Calculated properties

shandite Rh3Tl2S2 was studied in DFT (r2SCAN), where its C11 equals 175 GPa, its C12 equals 75.0 GPa, its C13 equals 52.3 GPa, its C33 equals 143 GPa, its C44 equals 36.5 GPa and its C14 equals -5.5 GPa.
tetragonal RuCu3Al4 in P4/mmm, tetragonal was studied in SOGGA, where its lowest q = 0 optical phonon frequency ν_opt (minus sign if imaginary) equals 102.4 cm⁻¹.
Within r2SCAN+rVV10, orthorhombic Ba3Pd2Bi7 in Cmmm, orthorhombic is found to have a Bader volume averaged over Ba sites of 28.4 Å3, a Bader volume averaged over Pd sites of 23.6 Å3 and a Bader volume averaged over Bi sites of 35.2 Å3.
orthorhombic RbLiMo3O10 in Pnma, orthorhombic was studied in DFT (r2SCAN), where its r2SCAN-calculated gap in the absence of spin-orbit effects equals 3.09 eV.
An O-on-Ge antisite in antiperovskite Sr3GeO in Pnma, orthorhombic was studied in r2SCAN+rVV10 with HSE06 band edges (remark: further charges may be stable), where its number of unpaired electrons per defect of charge +1 equals 1 and its number of unpaired electrons per defect of charge 0 equals 0.00.
KDyS2 in R-3m was studied in r2SCAN+rVV10 and r2SCAN, where its dimensionless Fröhlich coupling strength for electrons equals 1.93, its polaron binding energy for electrons equals 71 meV, its electron polaron effective mass equals 0.81 m_e, its Fröhlich coupling constant α for holes equals 2.24, its polaron binding energy for holes equals 83 meV and its hole polaron effective mass equals 1.3 m_e.
tetragonal Pt12AuSb3 in P4/mmm, tetragonal was studied in DFT (r2SCAN), where its interband ε2 at 0.5 eV equals 34, its interband ε2 at 0.75 eV equals 40, its interband ε2 at 1 eV equals 42, its interband ε2 at 1.25 eV equals 32, its interband ε2 at 1.5 eV equals 36 and its interband ε2 at 2 eV equals 31.
Within DFT (r2SCAN), rhombohedral Sr2SSe in R-3m, rhombohedral is found to have a volume of 29.2 Å³/atom.
A substitutional N impurity at the O site in sillenite-type bismuth silicon oxide (site 8c at 0.2 0.2 0.2, in the growth that favours it most) was studied in r2SCAN with HSE06 band edges (remark: further charges may be stable), where its formation energy (EF = Eg/2) equals 2.68 eV.
Electrons in Na2Te2O7 in Imma was studied in HSE06 + spin-orbit coupling, where its S (300 K, doping 1e+18 cm⁻³) equals -389 μV/K, its S (300 K, doping 1e+19 cm⁻³) equals -200 μV/K and its S (300 K, doping 1e+20 cm⁻³) equals -62 μV/K.
The F self-interstitial in rhombohedral CaSnF6 in R-3, rhombohedral was studied in r2SCAN with HSE06 band edges, where its zero-phonon line for electron capture in charge state 0 equals 5.18 eV and its average phonon energy for electron capture in charge state 0 equals 50 meV.
Within B3LYP, rhombohedral YbFe2O4 in R-3m, rhombohedral is found to have a net spin moment of 0.01 μ_B/atom.